Computed values

Formula	Space group	Functional	Density of states within about 0.4 eV of the Fermi level [states/eV per atom]	Energy of mixing from Lu4As2SbBi and Y4As2SbBi in the P2/m structure [meV/atom]
Y₂Lu₂As₂SbBi	P2/m	r²SCAN	0.135	4.993